- Zr₂CoCuGe₂ (I4̄2d): Meep, on r²SCAN with the gap of HSE06 wire-grid polarizer extinction ratio at 365 nm 47.5 dB, transmission of the wire grid at 365 nm 60 %
- ScRhTe (F4̄3m): Meep, on r²SCAN with the gap of HSE06 wire-grid polarizer extinction ratio at 365 nm 34.0 dB, transmission of the wire grid at 365 nm 64 %
- Nb₂FeB₂ (P4/mbm), gap: HSE06, wavelength: 365, period: 100, width: 30, height: 150: an index that was given by hand (remark: with an index that was given by hand) wire-grid polarizer extinction ratio at 365 nm 32.5 dB, transmission of the wire grid at 365 nm 67 %, Re(ñ) of the film at 365 nm 2.54, extinction coefficient κ of the film at a wavelength of 365 nm 3.05
- Rb₃Ag₂F₆ (I4/mmm): Meep, on r²SCAN wire-grid polarizer extinction ratio at 365 nm 0.1 dB, transmission of the wire grid at 365 nm 95 %